Formula & Symmetry & Theory & Result \\
\hline
Pd6Cu2Ge & C2/m & r2SCAN & electrons per atom (filled shells, Ge 4p) 2.7; band centre from the Fermi level (filled shells, Ge 4p) -4.58 eV \\
ZrPN3 & C2/c & r2SCAN & electrons per atom (filled shells, Zr 4d) 2.0; band centre from the valence band top (filled shells, Zr 4d) -3.38 eV; electrons per atom (filled shells, P 3p) 1.3; band centre from the valence band top (filled shells, P 3p) -6.08 eV; electrons per atom (filled shells, N 2p) 4.3; band centre from the valence band top (filled shells, N 2p) -3.11 eV \\
Ba$_4$ScPu$_3$O$_{12}$ & C2/m, monoclinic & r2SCAN+U & electrons per atom (filled shells, Ba 5p) 5.9; band centre from the valence band top (filled shells, Ba 5p) -12.02 eV; electrons per atom (filled shells, Sc 3d) 1.2; band centre from the valence band top (filled shells, Sc 3d) -2.90 eV; electrons per atom (filled shells, Pu 6d) 1.5; band centre from the valence band top (filled shells, Pu 6d) -3.69 eV \\
La$_3$Pt$_2$Sn$_7$ & Cmmm, orthorhombic & r2SCAN & electrons per atom (filled shells, Sn 5s) 1.4; band centre from the Fermi level (filled shells, Sn 5s) -7.51 eV; electrons per atom (filled shells, Sn 5p) 2.6; band centre from the Fermi level (filled shells, Sn 5p) -2.99 eV \\
Ag$_2$SbTe$_2$Se & Cmc2$_1$, orthorhombic & r2SCAN+rVV10 & electrons per atom (filled shells, Ag 4d) 9.8; band centre from the Fermi level (filled shells, Ag 4d) -3.92 eV; electrons per atom (filled shells, Sb 5s) 1.8; band centre from the Fermi level (filled shells, Sb 5s) -8.66 eV; electrons per atom (filled shells, Sb 5p) 2.7; electrons per atom (filled shells, Te 5s) 1.9 \\
LaScCu2Ga2 & P-3m1 & r2SCAN & electrons per atom (filled shells, La 5d) 2.0; band centre from the Fermi level (filled shells, La 5d) -1.92 eV; electrons per atom (filled shells, La 4f) 0.1; band centre from the Fermi level (filled shells, La 4f) -1.34 eV; electrons per atom (filled shells, Sc 3d) 1.9; band centre from the Fermi level (filled shells, Sc 3d) -2.04 eV \\
plutonium zirconium boride (PuZrB4) & P6/mmm & r2SCAN & electrons per atom (filled shells, Pu 6d) 2.3; band centre from the Fermi level (filled shells, Pu 6d) -3.52 eV; electrons per atom (filled shells, Pu 5f) 5.1; band centre from the Fermi level (filled shells, Pu 5f) -1.31 eV; electrons per atom (filled shells, Zr 4d) 2.9; band centre from the Fermi level (filled shells, Zr 4d) -3.08 eV \\
SrCu(OH)4·H2O & P2/c & r2SCAN+U & electrons per atom (filled shells, Cu 3d) 9.2; band centre from the valence band top (filled shells, Cu 3d) -3.44 eV; electrons per atom (filled shells, O 2p) 5.1; band centre from the valence band top (filled shells, O 2p) -3.38 eV; electrons per atom (filled shells, H 1s) 0.3; band centre from the valence band top (filled shells, H 1s) -6.56 eV \\